Calculated properties

According to PET-OMat-S (machine-learned potential), cubic Li2AuBi (#216) has a cell volume V (16 atoms) of 316.4 Å³. According to PBE, hexagonal BaPtSb (#187) has a cell volume V (Z = 1) of 91.15 Å³. At the r2SCAN level, trigonal In2Ga2NAs3 (#156) shows a cell volume V of 180.7 Å³ and a number of formula units Z of 1. At the r2SCAN level, tetragonal BaLuFe2O5 (#123) (remark: doubtful) shows a cell volume V (Z = 1) of 113.1 Å³. According to PET-OMAD-S (machine-learned potential), trigonal ordered Mo0.5W0.5N (#156) has a cell volume V of 158.1 Å³ and a number of atoms in the cell of 16. At the r2SCAN level, monoclinic Ti2Rh3Au (#10) shows a cell volume V of 88.54 Å³ and a number of atoms in the cell of 6. At the PBE level, orthorhombic Au2GaSb (#31) shows a cell volume V (Z = 2) of 169.3 Å³ and a volume per atom of 21.17 Å³. According to SCAN, rhombohedral In6TeO12 (#148) has a cell volume V (hexagonal axes) of 701.6 Å³ and a number of atoms in the cell of 57.